formula & space group & case & method & molar heat capacity at constant volume at 298 K (harmonic, r²SCAN) [J/(mol K)] \\
\hline
tetragonal Mg$_{6}$Pd$_{3}$Sn & P4/mmm & - & r²SCAN, harmonic, at constant volume & 234 \\
TiBeGe & P63/mmc & - & r²SCAN, harmonic, at constant volume & 60.6 \\
triclinic ZnIn$_{6}$Al$_{2}$SnN$_{10}$ & P1 & - & r²SCAN, harmonic, at constant volume & 370 \\
GeTe2 & P63mc & - & r²SCAN+D4, harmonic, at constant volume & 73.2 \\
Ti5C3O2 & C2/m & - & r²SCAN, harmonic, at constant volume & 183 \\
rhombohedral Ti$_{2}$CN & R$\bar{3}$m & - & r²SCAN, harmonic, at constant volume & 70.4 \\
tetragonal TlGaTe$_{2}$ & I4/mcm & element: Tl & r²SCAN, harmonic, at constant volume & 97.2 \\
Y4Rh7Ge6 & Im-3m & - & r²SCAN, harmonic, at constant volume & 401 \\
orthorhombic SrLaGa$_{3}$O$_{7}$ & Cmm2 & - & r²SCAN, harmonic, at constant volume & 233 \\
tetragonal TiWFe$_{4}$Al$_{2}$ & P4/mmm & - & r²SCAN, harmonic, at constant volume & 171.2 \\
tetragonal Ag$_{2}$BeSiTe$_{4}$ & I$\bar{4}$ & - & r²SCAN+rVV10, harmonic, at constant volume & 184.0 \\
Tl2Te3 & C2/c & - & r²SCAN, harmonic, at constant volume & 123.5 \\